DFT results

Crystal; Space group; Functional; Result
Co₄FeGe; C2/m; DFT (r2SCAN); "formation energy relative to the convex hull 89 meV/atom; cohesive energy 4.62 eV per atom; DOS at E_F 0.72 per eV per atom; γ_band 10.26 mJ/(mol K²); calculated density 8.78 g cm⁻³"
Ra₃PI₂; C2/m; r2SCAN+rVV10; "formation energy relative to the convex hull 25 meV/atom; cohesive energy 3.45 eV per atom; DOS at E_F 0.46 per eV per atom; γ_band 6.48 mJ/(mol K²); calculated density 6.10 g cm⁻³; E_form (SOC) -1.530 eV per atom"
BaInAs; Pnma; r2SCAN+rVV10; "formation energy relative to the convex hull 0.0 meV/atom; cohesive energy 3.66 eV per atom; DOS at E_F 0.08 per eV per atom; γ_band 0.54 mJ/(mol K²); calculated density 5.73 g cm⁻³"
Fe2Pd9Au; P4/mmm; DFT (r2SCAN); "formation energy relative to the convex hull 5 meV/atom; cohesive energy 4.27 eV per atom; DOS at E_F 0.66 per eV per atom; γ_band 18.7 mJ/(mol K²); calculated density 11.86 g cm⁻³; E_form (SOC) -0.137 eV per atom"
NiHf₂Si₂; C2/m; DFT (r2SCAN); "formation energy relative to the convex hull 0.0 meV/atom; cohesive energy 6.24 eV per atom; DOS at E_F 0.56 per eV per atom; γ_band 6.55 mJ/(mol K²); calculated density 10.14 g cm⁻³; E_form (SOC) -0.899 eV per atom"
Sn₂Zr₂Hf; P4/mbm; DFT (r2SCAN); "formation energy relative to the convex hull 63 meV/atom; cohesive energy 5.37 eV per atom; DOS at E_F 0.70 per eV per atom; γ_band 8.25 mJ/(mol K²); calculated density 8.81 g cm⁻³; E_form (SOC) -0.521 eV per atom"
PdRh₃La₂Sb₄; P4̄m2; DFT (r2SCAN); "formation energy relative to the convex hull 11 meV/atom; cohesive energy 4.80 eV per atom; DOS at E_F 0.58 per eV per atom; γ_band 13.7 mJ/(mol K²); calculated density 8.89 g cm⁻³; E_form (SOC) -0.950 eV per atom"
InCu₂Ca; Pmma; DFT (r2SCAN); "formation energy relative to the convex hull 28 meV/atom; cohesive energy 3.35 eV per atom; DOS at E_F 0.39 per eV per atom; γ_band 3.68 mJ/(mol K²); calculated density 6.12 g cm⁻³"
Sc5Bi2As2; Cmce; DFT (r2SCAN); "formation energy relative to the convex hull 59 meV/atom; cohesive energy 4.45 eV per atom; DOS at E_F 0.60 per eV per atom; γ_band 12.69 mJ/(mol K²); calculated density 6.42 g cm⁻³; E_form (SOC) -1.053 eV per atom"
Heusler VCo₂Si; -; DFT (r2SCAN); "formation energy relative to the convex hull 0.0 meV/atom; cohesive energy 5.16 eV per atom; DOS at E_F 0.67 per eV per atom; γ_band 6.28 mJ/(mol K²); calculated density 7.33 g cm⁻³"
Fe₆HoGe₆; Cmcm; DFT (r2SCAN); "formation energy relative to the convex hull 0.0 meV/atom; DOS at E_F 0.35 per eV per atom; γ_band 10.8 mJ/(mol K²); calculated density 8.42 g cm⁻³; net magnetic moment excluding 4f moments 0.00 μB per formula unit"
Zn₂TaTi; P4/mmm; DFT (r2SCAN); "formation energy relative to the convex hull 69 meV/atom; cohesive energy 4.05 eV per atom; DOS at E_F 0.43 per eV per atom; γ_band 4.04 mJ/(mol K²); calculated density 9.61 g cm⁻³; E_form (SOC) -0.150 eV per atom"
PtRh₂Ti₃; P4/mmm; DFT (r2SCAN); "formation energy relative to the convex hull 35 meV/atom; cohesive energy 5.95 eV per atom; DOS at E_F 0.89 per eV per atom; γ_band 12.60 mJ/(mol K²); calculated density 10.04 g cm⁻³; E_form (SOC) -0.838 eV per atom"
Au₂IrMg₅; Pbam; DFT (r2SCAN); "formation energy relative to the convex hull 27 meV/atom; cohesive energy 3.27 eV per atom; DOS at E_F 0.22 per eV per atom; γ_band 4.16 mJ/(mol K²); calculated density 8.45 g cm⁻³; E_form (SOC) -0.460 eV per atom"
LaTiMnGe2; I-4m2; DFT (r2SCAN); "formation energy relative to the convex hull 32 meV/atom; cohesive energy 4.63 eV per atom; DOS at E_F 0.35 per eV per atom; γ_band 4.10 mJ/(mol K²); calculated density 6.35 g cm⁻³"
CuPt₂Ni; R3̄m; DFT (r2SCAN); "formation energy relative to the convex hull 25 meV/atom; cohesive energy 5.11 eV per atom; DOS at E_F 0.69 per eV per atom; γ_band 6.44 mJ/(mol K²); calculated density 15.74 g cm⁻³; E_form (SOC) -0.124 eV per atom"
In₅Rh₆Mg; Cmmm; DFT (r2SCAN); "formation energy relative to the convex hull 0.0 meV/atom; cohesive energy 4.43 eV per atom; DOS at E_F 0.20 per eV per atom; γ_band 5.8 mJ/(mol K²); calculated density 10.41 g cm⁻³"
SnRu₅Zr₂Si₂; P4/mbm; DFT (r2SCAN); "formation energy relative to the convex hull 0.0 meV/atom; cohesive energy 6.27 eV per atom; DOS at E_F 0.22 per eV per atom; γ_band 5.1 mJ/(mol K²); calculated density 9.18 g cm⁻³; E_form (SOC) -0.719 eV per atom"
GaIr₂Sc; P4/mmm; DFT (r2SCAN); "formation energy relative to the convex hull 53 meV/atom; cohesive energy 6.10 eV per atom; DOS at E_F 0.34 per eV per atom; γ_band 3.16 mJ/(mol K²); calculated density 13.69 g cm⁻³; E_form (SOC) -0.796 eV per atom"
Hf3Cu4Si6; I4/mmm; DFT (r2SCAN); "formation energy relative to the convex hull 0.0 meV/atom; cohesive energy 5.28 eV per atom; DOS at E_F 0.21 per eV per atom; γ_band 6.5 mJ/(mol K²); calculated density 8.38 g cm⁻³; E_form (SOC) -0.459 eV per atom"
Ir₄Co₃Fe; I4/mmm; DFT (r2SCAN); "formation energy relative to the convex hull 74 meV/atom; cohesive energy 5.91 eV per atom; DOS at E_F 0.95 per eV per atom; γ_band 18.00 mJ/(mol K²); calculated density 16.24 g cm⁻³; E_form (SOC) 0.003 eV per atom"
NaCa2TcO5; Immm; DFT (r2SCAN); "formation energy relative to the convex hull 75 meV/atom; cohesive energy 5.23 eV per atom; DOS at E_F 0.25 per eV per atom; γ_band 5.40 mJ/(mol K²); calculated density 3.88 g cm⁻³"
Zr4RuCu3; P4/mmm; DFT (r2SCAN); "formation energy relative to the convex hull 56 meV/atom; cohesive energy 5.34 eV per atom; DOS at E_F 0.94 per eV per atom; γ_band 17.76 mJ/(mol K²); calculated density 7.89 g cm⁻³"
CrTa₂YC₄; Cmcm; DFT (r2SCAN); "formation energy relative to the convex hull 51 meV/atom; cohesive energy 7.21 eV per atom; DOS at E_F 0.25 per eV per atom; γ_band 4.72 mJ/(mol K²); calculated density 9.45 g cm⁻³; E_form (SOC) -0.458 eV per atom"
Hg3Tl6Se2S; C2/m; r2SCAN+rVV10; "formation energy relative to the convex hull 48 meV/atom; cohesive energy 2.34 eV per atom; DOS at E_F 0.04 per eV per atom; γ_band 1.2 mJ/(mol K²); calculated density 9.38 g cm⁻³; E_form (SOC) -0.212 eV per atom"
RaCe2EuO6; Pmc21; DFT (r2SCAN); "formation energy relative to the convex hull 47 meV/atom; cohesive energy 6.26 eV per atom; DOS at E_F 1.09 per eV per atom; γ_band 25.7 mJ/(mol K²); calculated density 7.51 g cm⁻³; E_form (SOC) -3.401 eV per atom"
NbHf₂B₂; P4/mbm; DFT (r2SCAN); "formation energy relative to the convex hull 97 meV/atom; cohesive energy 6.88 eV per atom; DOS at E_F 0.73 per eV per atom; γ_band 8.60 mJ/(mol K²); calculated density 11.27 g cm⁻³; E_form (SOC) -0.570 eV per atom"
RhIr2Si2; P-3m1; DFT (r2SCAN); "formation energy relative to the convex hull 0.0 meV/atom; cohesive energy 6.56 eV per atom; DOS at E_F 0.20 per eV per atom; γ_band 2.30 mJ/(mol K²); calculated density 12.91 g cm⁻³; E_form (SOC) -0.731 eV per atom"
Bi₃Sn₃Sb; P1̄; r2SCAN+rVV10; "formation energy relative to the convex hull 67 meV/atom; cohesive energy 2.91 eV per atom; DOS at E_F 0.48 per eV per atom; γ_band 7.98 mJ/(mol K²); calculated density 8.57 g cm⁻³; E_form (SOC) 0.073 eV per atom"
Au₆TiHf; Pmm2; DFT (r2SCAN); "formation energy relative to the convex hull 26 meV/atom; cohesive energy 4.38 eV per atom; DOS at E_F 0.40 per eV per atom; γ_band 7.44 mJ/(mol K²); calculated density 16.74 g cm⁻³; E_form (SOC) -0.458 eV per atom"
AuWTa₂; Cmmm; DFT (r2SCAN); "formation energy relative to the convex hull 95 meV/atom; cohesive energy 6.88 eV per atom; DOS at E_F 0.51 per eV per atom; γ_band 4.76 mJ/(mol K²); calculated density 18.03 g cm⁻³; E_form (SOC) -0.073 eV per atom"
Ca8PdIn2; C2/m; DFT (r2SCAN); "formation energy relative to the convex hull 46 meV/atom; cohesive energy 2.71 eV per atom; DOS at E_F 0.76 per eV per atom; γ_band 19.8 mJ/(mol K²); calculated density 3.10 g cm⁻³"